Calculated properties

We ran r2SCAN+rVV10 on CsAgPaTe₄ (P2₁/m, No. 11) and found that its formation enthalpy is -0.83 eV per atom.
When Sr₂ZnCuAs₂ (P6̄m2, No. 187) is calculated with BLYP, the formation enthalpy is -0.79 eV per atom.
When AgTlGeH₆ (P312, No. 149) is calculated with BLYP, the formation enthalpy is 0.39 eV per atom.
When Ta₂WMo₂Si₃ (Ibam, No. 72) is calculated with DFT (r2SCAN), the formation enthalpy is -0.47 eV per atom.
We ran DFT (r2SCAN) on Cs₂RuCl₂Br₄ (I4/mmm, No. 139) and found that its formation enthalpy is -1.40 eV per atom.
When Th2S3-type Ti₂O₃ is calculated with r2SCAN+U, the formation enthalpy is -3.08 eV per atom. In the lab, Ti2O3 (β, R-3c) shows a formation enthalpy of -1520.9 kJ/mol (298 K).
We ran DFT (r2SCAN) on K₂MnBr₄ (I4/mmm, No. 139) (remark: not the ground state) and found that its formation enthalpy is -1.76 eV per atom.
We ran optB86b-vdW on ZnSnSbP (Cc, No. 9) and found that its formation enthalpy is -0.09 eV per atom.
When MgCd2F6 (P-31m) is calculated with DFT (r2SCAN), the formation enthalpy is -2.85 eV per atom.
When La₂V₂N₅ (P1, No. 1) is calculated with DFT (r2SCAN), the formation enthalpy is -1.44 eV per atom.
When CeSi (Pnma, No. 62) is calculated with SCAN, the formation enthalpy is -0.69 eV per atom.
We ran optB86b-vdW on Mn₃Ni (Pm3̄m, No. 221) (remark: doubtful) and found that its formation enthalpy is -0.01 eV per atom.
We ran r2SCAN+rVV10 on Al₂AsP (I4̄2d, No. 122) and found that its formation enthalpy is -0.67 eV per atom.
We ran DFT (PBEsol) on CsLiHgF₆ (P3m1, No. 156) and found that its formation enthalpy is -1.75 eV per atom.
When Sr2ScTaO6 (P4/mmm) is calculated with SevenNet-0+D3(BJ) (machine-learned potential), the formation enthalpy is -3.27 eV per atom.
When VCoSi (F4̄3m, No. 216) is calculated with DFT (r2SCAN), the formation enthalpy is -0.53 eV per atom.